First-principles data

Task: estimate the r2SCAN+rVV10 result for Mo(100) on SrSe(100).
Answer: shortest film–substrate distance 2.89 angstrom and interface dipole potential step ΔV 2.03 eV

Q: What does r2SCAN meta-GGA give for In₃Cu₂PdLa₃ in P-62m, no. 189?
A: The Pd quadrupolar coupling magnitude is 33.0 MHz, the highest Pd NQR frequency is 9.89 MHz, the zz component of the Cu electric-field-gradient tensor in its principal axis system is 6.64 ×10²¹ V/m², the EFG asymmetry parameter η at the Cu site is 0.00, the Cu quadrupolar coupling magnitude is 35.3 MHz and the highest Cu NQR frequency is 17.7 MHz.

Q: What does r2SCAN+rVV10 give for ThSiTe in I4/mmm?
A: The Im ε_inter at ħω = 3 eV is 18 and the Im ε_inter at ħω = 5 eV is 8.7.

Task: estimate the BEEF-vdW result for Sc₇Ge₂Te₂ in Imm2, no. 44 (remark: doubtful: it includes the strain energy of another functional's geometry).
Answer: formation energy from the elements -0.8 eV per atom

Task: estimate the r2SCAN meta-GGA result for TiCs₂OF₄ in Cmcm, no. 63.
Answer: O quadrupolar coupling magnitude 0.557 MHz, highest O NQR frequency 0.162 MHz, zz component of the F electric-field-gradient tensor in its principal axis system 4.54 ×10²¹ V/m² and EFG asymmetry parameter η at the F site 0.17

Task: estimate the r2SCAN+rVV10 result for Ba8As4Br3Cl in R-3m.
Answer: electron effective mass m_n* (density of states) 1.0 m₀, effective DOS N_c (T = 300 K) 2.6e+19 cm^-3, E_CB2 − E_CB1 0.00 eV, effective mass of holes 4.1 m₀, hole DOS mass m_dh 8.7 m₀ and valence band effective density of states N_v at 300 K 6.4e+20 cm^-3

Q: What does r2SCAN meta-GGA give for KPO₂NH in R-3, no. 148?
A: The elastic stiffness constant C11 is 62.0 GPa, the elastic stiffness constant C12 is 21.8 GPa, the elastic stiffness constant C13 is 21.3 GPa, the elastic stiffness constant C33 is 68.0 GPa, the elastic stiffness constant C44 is 17.8 GPa and the elastic stiffness constant C14 is 1.6 GPa.

Task: estimate the r2SCAN meta-GGA result for an isolated V solute atom in ZrSi2-type hafnium digermanide (remark: it replaces Hf; with a chemical potential of -1.44 eV for the replaced atom).
Answer: E_sol relative to the pure solute element 0.31 eV

Task: estimate the r2SCAN meta-GGA result for RuSc₆Te₂ in P-62m, no. 189.
Answer: zz component of the Ru electric-field-gradient tensor in its principal axis system 11.2 ×10²¹ V/m², EFG asymmetry parameter η at the Ru site 0.00, Ru quadrupolar coupling magnitude 125 MHz, highest Ru NQR frequency 37.5 MHz, zz component of the Te electric-field-gradient tensor in its principal axis system -8.08 ×10²¹ V/m² and EFG asymmetry parameter η at the Te site 0.00

Task: estimate the r2SCAN meta-GGA result for barium orthotellurate (Ba₃TeO₆) in Fm-3m, no. 225.
Answer: average volume per atom 17 Å3/atom

Q: What does r2SCAN+rVV10 give for the (100) surface plane of potassium pentachlorooxomolybdate(V) (K₂MoOCl₅) in Pnma, no. 62 (terminated by a half layer of Cl over Cl)?
A: The magnetic moment within the atomic spheres of the uppermost Mo atoms is 0.39 μ_B.

Task: estimate the r2SCAN meta-GGA result for MnBaSbSe₄ in C2/m, no. 12.
Answer: formation energy from the elements -1.1 eV per atom

Q: What does r2SCAN with HSE06 band edges give for the point defect V_O in hafnium oxysulfide (HfOS) in P2₁3, no. 198 (remark: further charges may be stable)?
A: The no-phonon line energy for electron trapping by the defect in charge state +2 is 2.12 eV, the relaxation energy for electron capture in charge state +2 is 0.59 eV, the mean phonon energy ħω for electron capture at q = +2 is 22 meV, the lower-bound Huang-Rhys factor for capture of an electron by the defect with charge +2 is 27.4 and the photoluminescence peak energy for radiative recombination of a conduction-band electron with the defect in charge state +2 is 1.53 eV.

Q: What does r2SCAN meta-GGA give for Ir₅MgSc₆ in Immm, no. 71?
A: The reflectivity at 450 nm is 36 %, the reflectivity at 550 nm is 44 %, the reflectivity at 633 nm is 57 % and the reflectivity at 650 nm is 60 %.

Q: What does DFT (PBEsol) give for Ga3AlSb3N in Pmm2?
A: The formation energy from the elements is -0.1 eV per atom.

Q: What does r2SCAN meta-GGA give for In₂Zn₂YLa in P-3m1, no. 164?
A: The real relative permittivity (n² − k²) at 633 nm is 0.44 and the absorptive part ε_2 of the complex permittivity for 633 nm light is 18.